Computed values

r2SCAN+U+rVV10 run on Cs2NaVCl6 (Fm-3m) finished: mean phonon frequency ⟨ω⟩ for Cs atoms = 58 1/cm, mean phonon frequency ⟨ω⟩ for Na atoms = 164 1/cm, mean phonon frequency ⟨ω⟩ for V atoms = 233 1/cm, mean phonon frequency ⟨ω⟩ for Cl atoms = 156 1/cm
r2SCAN run on raspite (PbWO4) (P21/c) finished: mean phonon frequency ⟨ω⟩ for Pb atoms = 73 1/cm, mean phonon frequency ⟨ω⟩ for W atoms = 189 1/cm, mean phonon frequency ⟨ω⟩ for O atoms = 438 1/cm
r2SCAN+U run on 2H-AgFeO2 (P63/mmc) finished: mean phonon frequency ⟨ω⟩ for Ag atoms = 119 1/cm, mean phonon frequency ⟨ω⟩ for Fe atoms = 239 1/cm, mean phonon frequency ⟨ω⟩ for O atoms = 433 1/cm
r2SCAN+rVV10 run on C3H5NS2 (P-1) finished: mean phonon frequency ⟨ω⟩ for C atoms = 784 1/cm, mean phonon frequency ⟨ω⟩ for H atoms = 1687 1/cm, mean phonon frequency ⟨ω⟩ for N atoms = 728 1/cm, mean phonon frequency ⟨ω⟩ for S atoms = 261 1/cm
r2SCAN run on HfCoAs (Pnma) finished: mean phonon frequency ⟨ω⟩ for Hf atoms = 129 1/cm, mean phonon frequency ⟨ω⟩ for Co atoms = 193 1/cm, mean phonon frequency ⟨ω⟩ for As atoms = 220 1/cm
r2SCAN run on monoclinic Cu2SiS3 finished: mean phonon frequency ⟨ω⟩ for Cu atoms = 120 1/cm, mean phonon frequency ⟨ω⟩ for Si atoms = 356 1/cm, mean phonon frequency ⟨ω⟩ for S atoms = 284 1/cm
r2SCAN run on Zn3InAlO6 (R3m) finished: mean phonon frequency ⟨ω⟩ for Zn atoms = 189 1/cm, mean phonon frequency ⟨ω⟩ for In atoms = 179 1/cm, mean phonon frequency ⟨ω⟩ for Al atoms = 422 1/cm, mean phonon frequency ⟨ω⟩ for O atoms = 463 1/cm
r2SCAN run on Na3SbO4 (P2/c) finished: mean phonon frequency ⟨ω⟩ for Na atoms = 214 1/cm, mean phonon frequency ⟨ω⟩ for Sb atoms = 231 1/cm, mean phonon frequency ⟨ω⟩ for O atoms = 431 1/cm
r2SCAN run on half-Heusler TmNiBi finished: mean phonon frequency ⟨ω⟩ for Tm atoms = 110 1/cm, mean phonon frequency ⟨ω⟩ for Ni atoms = 160 1/cm, mean phonon frequency ⟨ω⟩ for Bi atoms = 103 1/cm
r2SCAN+rVV10 run on HfZr2S6 (C2/m) finished: mean phonon frequency ⟨ω⟩ for Hf atoms = 110 1/cm, mean phonon frequency ⟨ω⟩ for Zr atoms = 156 1/cm, mean phonon frequency ⟨ω⟩ for S atoms = 256 1/cm
r2SCAN+rVV10 run on KHC2O4 (P21/c) finished: mean phonon frequency ⟨ω⟩ for K atoms = 129 1/cm, mean phonon frequency ⟨ω⟩ for H atoms = 1553 1/cm, mean phonon frequency ⟨ω⟩ for C atoms = 961 1/cm, mean phonon frequency ⟨ω⟩ for O atoms = 497 1/cm
r2SCAN run on MoSi2-type FeAl2 finished: mean phonon frequency ⟨ω⟩ for Fe atoms = 245 1/cm, mean phonon frequency ⟨ω⟩ for Al atoms = 316 1/cm